First-principles data

intermetallic RuPb2 (space group I4/mcm, no. 140); DFT-PBEsol; DOS within ~0.2 eV of EF: 0.883 states/eV per atom
intermetallic BaNiGa2 (space group Cmcm, no. 63), strained +3.38% in shear between [001] and [010]; DFT-HSE06; DOS within ~0.2 eV of EF: 0.429 states/eV per atom; strain energy: 1.705 meV/atom; tangential stress: 0.736 GPa
iron gallium carbide (Fe2GaC) (space group P63/mmc, no. 194); DFT-r2SCAN (remark: not the ground state); DOS within ~0.2 eV of EF: 0.625 states/eV per atom; spin polarisation in the vicinity of the Fermi level: -53.61 %; polycrystalline shear modulus in the Voigt-Reuss-Hill approximation: 85.19 GPa; E_Hill: 221.4 GPa; elastic tensor component C11: 300.9 GPa; elastic tensor component C12: 122.6 GPa
tin tantalum selenide (SnTa2Se4) (space group C2/m, no. 12); DFT-PBEsol; DOS within ~0.2 eV of EF: 0.424 states/eV per atom